DFT results

HSEsol run on KGaSiSeS3 in P1 finished: computed direct gap E_g,dir = 4.361 eV, G_VRH = 9.79 GPa, Young's modulus (Voigt–Reuss–Hill average) = 26.17 GPa, ν_VRH = 0.337, v_L (polycrystal) = 3.768 km/s, shear sound speed (polycrystalline) = 1.870 km/s
PET-OMat-S (machine-learned potential) run on Ge2BiGaSe5 in Cm, no. 8 finished: cell volume per atom = 29.1 Å³ per atom
r2SCAN+SOC run on La3ScS4 in Cmmm finished: electronic density of states near the Fermi level (within about 0.2 eV) = 0.528 states/eV per atom
HSE06+SOC run on beta-zinc molybdenum oxide, p-type carriers finished: Seebeck coefficient S at T = 600 K and doping concentration 1e+18 cm⁻³ = 807 μV/K, Seebeck coefficient S at T = 600 K and doping concentration 1e+19 cm⁻³ = 609 μV/K, Seebeck coefficient S at T = 600 K and doping concentration 1e+20 cm⁻³ = 411 μV/K, Seebeck coefficient S at T = 600 K and doping concentration 1e+21 cm⁻³ = 215 μV/K
HISS run on BaCu2Sb2 in P4/nmm, no. 129 finished: electronic density of states near the Fermi level (within about 0.2 eV) = 0.279 states/eV per atom
HSE run on SrNiF6 (11-20) surface in R-3m, no. 166, 2 F termination above SrNiF2, from the bulk band edges finished: surface ionization potential (IP) = 10.95 eV
mBEEF run on Sr2Au2Bi in Cmmm, no. 65 finished: electronic density of states near the Fermi level (within about 0.2 eV) = 0.269 states/eV per atom
r²SCAN run on MgZn7 in Fm-3m, no. 225 finished: absorption cross section per particle volume (C_abs/V) for a small sphere immersed in water, 400 to 700 nm = 5.6 μm²/μm³, absorption cross section per particle volume (C_abs/V) for a small sphere immersed in water, 700 to 1350 nm = 0.50 μm²/μm³